NaPuAs2O7 in P1 / r²SCAN+U / unit cell volume (11 atoms) 170.3 Å³ / volume per atom 15.48 Å³
rhombohedral Cs₂Ga₂SO₃ in No. 166 / PW91 / unit cell volume (hexagonal axes) 549.0 Å³ / number of formula units Z 3
hexagonal molybdenum nitride MoN in No. 194 / MACE-MPA-0 (machine-learned potential) / unit cell volume (8 atoms) 79.48 Å³
Au6InAl in P4/mmm / r²SCAN+SOC / unit cell volume (8 atoms) 139.7 Å³
hexagonal titanium niobium gallium carbide TiNbGaC in No. 186 / PET-MAD-S 1.6 (machine-learned potential) / unit cell volume (Z = 2) 111.7 Å³
triclinic Fe₁₆Al₄Ge₃O₃₂ in No. 1 / DFT (r2SCAN) / unit cell volume (Z = 1) 571.5 Å³ / volume per atom 10.39 Å³
tetragonal Zn₂PAt in No. 122 / PET-MAD-S 1.6 (machine-learned potential) / unit cell volume (Z = 4) 425.5 Å³ / volume per atom 26.59 Å³
hexagonal rubidium lithium chromium oxide RbLiCrO₄ in No. 173 / B1WC / unit cell volume 227.5 Å³ / number of atoms in the cell 14 / volume per atom 16.25 Å³
orthorhombic platinum nickel germanide PtNiGe₂ in No. 31 / SevenNet-l3i5 (machine-learned potential) / unit cell volume 122.0 Å³ / number of atoms in the cell 8
orthorhombic scandium tin oxide Sc₂SnO in No. 62 / DFT (r2SCAN) / unit cell volume 311.4 Å³ / number of atoms in the cell 16
gamma-TaNO / DFT (r2SCAN) / unit cell volume 324.4 Å³ / number of formula units Z 8
CoCu2Al3 in P4/mmm / PET-OMat-S (machine-learned potential) / unit cell volume 75.94 Å³ / number of formula units Z 1
trigonal europium manganese antimonide EuMn₂Sb₂ in No. 156 / MACE-MPA-0 (machine-learned potential) / unit cell volume (Z = 1) 137.8 Å³ / volume per atom 27.56 Å³
rhombohedral Bi in No. 166 / vdW-DF3-opt1 / unit cell volume (hexagonal axes, 6 atoms) 210.6 Å³
orthorhombic hafnium titanium carbide HfTi₂C in No. 65 / DFT (PBEsol) / unit cell volume 121.5 Å³ / number of formula units Z 2
cubic GeTe / DFT (PBE) / unit cell volume (8 atoms) 218.0 Å³
trigonal intermetallic Li₃LaBi₂ in No. 164 / DFT (PBEsol) / unit cell volume 141.8 Å³ / number of formula units Z 1 / volume per atom 23.64 Å³
monoclinic Ga₈As₅Sb₃ in No. 8 / DFT (PBE) / unit cell volume 838.1 Å³ / number of atoms in the cell 32
tetragonal intermetallic Ta₈Rh₂GaSn in No. 89 / DFT (PBEsol) / unit cell volume 207.2 Å³ / number of formula units Z 1
orthorhombic BaSr₅Si₂O₁₀ in No. 42 / DFT (r2SCAN) / unit cell volume (72 atoms) 1061 Å³
tetragonal intermetallic MgGa₂Al₂ in No. 139 / DFT (PBEsol) / unit cell volume (Z = 2) 186.1 Å³ / volume per atom 18.61 Å³
tetragonal copper titanium sulfide Cu₄TiS₄ in No. 121 / r²SCAN+rVV10 / unit cell volume 305.1 Å³ / number of formula units Z 2
tetragonal intermetallic YRhBi₂ in No. 129 / r²SCAN+rVV10 / unit cell volume 194.7 Å³ / number of formula units Z 2
HfC in P3m1 / DFT (r2SCAN) / unit cell volume (Z = 10) 314.5 Å³ / volume per atom 15.73 Å³